Calculated properties

| crystal | space group | theory | result |
|---|---|---|---|
| beta′-AgZn | No. 221 | MS2 | volume of the unit cell 30.31 Å³; number of atoms in the cell 2 |
| Au$_{4}$CuGa | No. 65 | PET-MAD-S 1.6 (machine-learned potential) | volume of the unit cell (12 atoms) 194.6 Å³ |
| Hf$_{3}$P$_{4}$ | No. 220 | PET-OMat-S (machine-learned potential) | volume of the unit cell (Z = 4) 481.0 Å³ |
| Co$_{2}$Si$_{2}$Zr | No. 139 | r2SCAN | volume of the unit cell (10 atoms) 132.8 Å³ |
| cristobalite-type boron arsenate | No. 82 | PBE | volume of the unit cell 144.6 Å³; number of atoms in the cell 12 |
| Ta$_{3}$Te | No. 223 | N12 | volume of the unit cell 142.6 Å³; number of formula units Z 2; volume per atom 17.82 Å³ |
| Ba2Y2Li3Ag | I4mm | r²SCAN+SOC | volume of the unit cell (16 atoms) 501.3 Å³ |
| MgTe (magnesium telluride) | No. 216 | LDA | volume of the unit cell 257.5 Å³; number of atoms in the cell 8 |
| AmCsS$_{4}$ | No. 125 | r²SCAN+rVV10 | volume of the unit cell (12 atoms) 310.9 Å³ |
| Ni$_{2}$TaTe$_{3}$ | No. 11 | r²SCAN+rVV10 | volume of the unit cell (12 atoms) 273.4 Å³; volume per atom 22.78 Å³ |
| Ca$_{3}$Ge$_{2}$Mg | No. 224 | PET-OMAD-S (machine-learned potential) | volume of the unit cell 338.2 Å³; number of formula units Z 2 |
| cubic dilithium sulfide | - | r2SCAN | volume of the unit cell (Z = 4) 186.7 Å³ |